Computed values

According to r2SCAN meta-GGA, LaRh [Pnma] has an absorption cross section per unit volume of a small sphere in water from 400 to 700 nm of 12 μm²/μm³ and an absorption cross section per unit volume of a small sphere in water from 700 to 1350 nm of 3.7 μm²/μm³. At the r2SCAN meta-GGA level, Ba3Rh3Sn [Cmcm] shows a perceptual lightness L* of 76, a CIE a* of 0.00, a CIELAB b* (+ yellow, − blue) of 1 and a metric chroma C*ab of 1. At the r2SCAN with HSE06 band edges level, C on As's site in IrSbAs [P21/c] (remark: further charges may be stable) shows a zero-phonon line for electron capture in charge state 0 of 0.88 eV, a dFC (electron capture, initial charge state 0) of 0.49 eV, a mean phonon energy of the q → q − 1 electron-capture transition with q = 0 of 20 meV, a lower bound on the Huang–Rhys factor S for electron capture in charge state 0 of 24.4, a classical barrier for nonradiative electron capture in the 0 charge state of 0.08 eV and a free-to-bound emission peak (radiative electron capture, initial q = 0) of 0.39 eV. At the MACE-MPA-0 (machine-learned potential) level, Hf3Cr3AsP2 [P-62m] shows a formation enthalpy of -0.7 eV per atom. According to r2SCAN+rVV10, Sr2NiSb2 [C2/m] has a mean imaginary part of the interband dielectric function from 800 to 2500 nm of 9.3. According to r2SCAN+rVV10 and r2SCAN, Ge3SeS2 [P21/m] has an electron Fröhlich parameter αe of 0.402, an Eb (electron polaron) of 11 meV, an electron effective mass including polaronic renormalisation of 0.21 m0, a dimensionless Fröhlich hole–phonon coupling constant of 0.802, a hole polaron binding energy of 23 meV and a polaron effective mass mp* (holes) of 0.88 m0. According to r2SCAN meta-GGA, an interstitial copper atom next to boron on the silicon site (Cu_i–B_Si) in α-quartz silicon(IV) oxide [P3_221] has a metastable (0/-) thermodynamic transition level above the valence band edge of 6.09 eV. According to DFT (PBEsol), Mg2LaSmCu4 [P-6m2] has a mean atomic volume of 20 Å³/atom. According to r2SCAN+U, Bi2Fe2Al2O9 [Pbam] has a hole effective mass along a of 4.3 m0, a hole effective mass along [010] of 5.4 m0 and a hole effective mass along [001] of 13 m0. At the r2SCAN meta-GGA level, ordered BeSnP0.5As1.5 [C2] ((001) biaxial strain, ε∥ = +3%, ε⊥ = 0) shows a strain energy per atom of 19.59 meV per atom and a ⟨σ∥⟩ (tension positive) of 4.532 GPa. At the r2SCAN meta-GGA level, Ba3Cu4Al2 [C2/m] shows a λ_dip (reflectance) of 400 nm and a dip reflectance of 33 %. At the DFT-LDA level, Hf3NiN [Cmcm] shows a density of states within about 0.2 eV of the Fermi energy of 0.451 states/eV per atom.